Computed values

Q: What does r2SCAN+rVV10 give for TiCu2Se3 (space group C222)?
A: The bulk modulus is 29 GPa.

Q: What does MACE-MPA-0 (machine-learned potential) give for Ag3Cu (space group Pmmn)?
A: The bulk modulus is 91 GPa.

Q: What does SevenNet-l3i5+D3(BJ) (machine-learned potential) give for SnGaAlMgAs4 (space group I-4)?
A: The bulk modulus is 59 GPa.

Task: estimate the r²SCAN result for Dy3WO9B (space group P63).
Answer: bulk modulus 138 GPa